PbZr(BO3)2 in R-3, temperature: 300; r2SCAN; largest principal value of the r2SCAN BTE lattice thermal conductivity tensor at room temperature: 2.59 W/m·K; r2SCAN BTE phonon thermal conductivity κph in the direction of poorest heat conduction at room temperature: 1.70 W/m·K; r2SCAN Boltzmann-transport lattice thermal conductivity anisotropy (highest/lowest direction) at room temperature: 1.52; isotopically pure average lattice thermal conductivity at room temperature (r2SCAN, BTE): 2.35 W/m·K; mode-averaged phonon linewidth normalized by frequency at room temperature with the r2SCAN meta-GGA: 3.7 %; phonon mean free path at 50% cumulative lattice thermal conductivity at room temperature (BTE, r2SCAN): 3.5 nm